First-principles data

Within r²SCAN+rVV10, C4H5ON2Br in P-1 is found to have a nearest-neighbour H–N distance of 1.01 Å, a nearest-neighbour C–H distance of 1.09 Å, a nearest-neighbour C–N distance of 1.33 Å, a nearest-neighbour C–O distance of 1.34 Å, a NN C–C separation of 1.36 Å and a nearest-neighbour C–Br distance of 1.86 Å.